Simulation summary

Q: What does PET-OMat-S+D3(BJ) (machine-learned potential) give for C6H6IP (P2_1/m)?
A: The unit-cell volume is 360.3 Å³ and the number of formula units Z is 2.

Q: What does GGA-PBEsol give for barite-type PbCrO4?
A: The unit-cell volume is 362.1 Å³ and the number of atoms in the cell is 24.

Task: estimate the SCAN result for Mg3Zn2Se5 (I-4m2).
Answer: unit-cell volume 491.7 Å³, number of formula units Z 2 and volume per atom 24.58 Å³

Task: estimate the r2SCAN+rVV10 result for RbTlTe (F-43m).
Answer: unit-cell volume 544.4 Å³ and number of atoms in the cell 12

Q: What does r2SCAN+rVV10 give for O5 Sc2 Sn2 (P4bm)?
A: The unit-cell volume (Z = 8) is 1037 Å³ and the volume per atom is 14.40 Å³.

Task: estimate the HSE06 hybrid DFT result for Mg1 O2 V1 (Fd-3m).
Answer: unit-cell volume (64 atoms) 614.4 Å³

Q: What does MS2 give for Be1 Se2 Te1 Zn2 (P3m1)?
A: The unit-cell volume is 134.5 Å³ and the number of atoms in the cell is 6.

Q: What does r2SCAN meta-GGA give for Mn2FeAl (Fm-3m) (remark: not the ground state)?
A: The unit-cell volume is 205.3 Å³ and the number of atoms in the cell is 16.

Q: What does GGA-PBEsol give for Hg3 S1 Te2 (Imm2)?
A: The unit-cell volume is 374.2 Å³ and the number of formula units Z is 2.

Q: What does SCAN give for TiVN (P4/nmm)?
A: The unit-cell volume (6 atoms) is 65.57 Å³.

Q: What does GGA-PBEsol give for Al1 P1 Pb1 (P3m1)?
A: The unit-cell volume (6 atoms) is 151.7 Å³.

Task: estimate the r2SCAN meta-GGA result for Ta2NbSi (I-4).
Answer: unit-cell volume (32 atoms) 541.4 Å³

Task: estimate the r2SCAN meta-GGA result for Na1 O6 Sb1 Te1 (P-31c).
Answer: unit-cell volume (Z = 2) 241.7 Å³

Task: estimate the SevenNet-0 (machine-learned potential) result for Mn5Rh (P-62m).
Answer: unit-cell volume 70.14 Å³ and number of formula units Z 1

Task: estimate the PET-MAD-S 1.6 (machine-learned potential) result for Cd2 Pb2 Se5 Zn1 (R3m).
Answer: unit-cell volume (hexagonal axes, Z = 3) 928.8 Å³

Q: What does DFT-LDA give for Ge3 Ni2 Pt4 (Amm2)?
A: The unit-cell volume is 252.0 Å³, the number of atoms in the cell is 18 and the volume per atom is 14.00 Å³.